Computed values

Mg2Zn2Ta2O9 in P3c1 was studied in HSE06 hybrid DFT, where its theoretical least direct gap equals 5.41 eV. Within HSE06 hybrid DFT, KMnAs in P4/nmm is found to have a theoretical least direct gap of 1.87 eV. Within HSE06 hybrid DFT, NaClO4·H2O in C2/c is found to have a theoretical least direct gap of 7.67 eV. Li5CuI3Br3 in P31m was studied in HSE06 hybrid DFT, where its theoretical least direct gap equals 4.28 eV. lithium tetrasilicate in C2 was studied in r2SCAN meta-GGA, where its theoretical least direct gap equals 5.52 eV. Cs2PbCdF6 in Fm-3m was studied in PBE0, where its theoretical least direct gap equals 6.68 eV, its density equals 5.67 g/cm³ and its energy above competing phases equals 0 meV/atom. Within HSE06 hybrid DFT, Li3MgZn2N3 in Imm2 is found to have a theoretical least direct gap of 2.45 eV, a density of 4.12 g/cm³ and an energy above competing phases of -1 meV/atom. Rb2KTlCl4 in R-3m was studied in HSE06 hybrid DFT, where its theoretical least direct gap equals 5.69 eV.